Computed values

r2SCAN predicts that Ni2GeS4 (Fd-3m, No. 227) has a density of electronic states g(E) within roughly 0.4 eV on either side of the Fermi level of 0.699 states/eV per atom, an elastic stiffness constant C11 of 102.4 GPa, an elastic stiffness constant C12 of 94.71 GPa and an elastic stiffness constant C44 of 42.32 GPa.
r2SCAN with HSE06 band edges predicts that Mn on amorphous SiO2 (remark: a learned potential made the glass; doubtful) has a hole Schottky barrier of 4.996 eV.
r2SCAN predicts that La3MgIn2 (P-3m1) has a number of 5d electrons per lanthanum atom in filled states of 2.3, a centroid of the occupied La 5d PDOS (E_F = 0) of -1.43 eV, a number of 4f electrons per lanthanum atom in filled states of 0.1, a centroid of the occupied La 4f PDOS (E_F = 0) of -0.83 eV, a number of 5s electrons per indium atom in filled states of 1.2 and a centroid of the occupied In 5s PDOS (E_F = 0) of -5.29 eV.
HSE06 gives Li2HgSiSe4 (I-4, No. 82) a lowest zone-center optical phonon frequency (negative if imaginary) of 46.71 1/cm.